First-principles data

Ag9Zn [P4/m, tetragonal] by SevenNet-0 (machine-learned potential) -> unit cell volume (Z = 1) 177.5 Å³, volume per atom 17.75 Å³
BeTi [R-3m, rhombohedral] by PBEsol -> unit cell volume (hexagonal axes, Z = 3) 73.84 Å³
cubic GaSb by rev-vdW-DF2 -> unit-cell volume 240.8 Å³, number of atoms in the cell 8
zinc-blende BP [F-43m, cubic] by MS2 -> unit-cell volume 92.83 Å³, number of atoms in the cell 8
Ru2PtIn [I4/mmm, tetragonal] by r2SCAN -> unit-cell volume 122.9 Å³, number of formula units Z 2, volume per atom 15.37 Å³
Ag2TeCl6 [R-3, rhombohedral] by r2SCAN+rVV10 -> cell volume V (hexagonal axes, Z = 3) 673.4 Å³
LaNiBi [P63/mmc] by PET-OMat-S (machine-learned potential) -> volume of the conventional unit cell 150.7 Å³, number of atoms in the cell 6, volume per atom 25.12 Å³
LiAlTe2 [I-42d] by r2SCAN -> unit cell volume (Z = 4) 482.7 Å³
Sr2ZrPdO6 [Fm-3m, cubic] by MACE-MPA-0 (machine-learned potential) -> unit cell volume (40 atoms) 542.3 Å³
HgNi2Se3 [P-3m1, trigonal] by r2SCAN -> cell volume 229.4 Å³, number of atoms in the cell 12
NaCa2TaO5 [Immm, orthorhombic] by vdW-DF3-opt2 -> unit cell volume (Z = 2) 253.1 Å³, volume per atom 14.06 Å³
ZrCoGa5 [P4/mmm, tetragonal] by PBEsol -> volume of the unit cell 109.4 Å³, number of atoms in the cell 7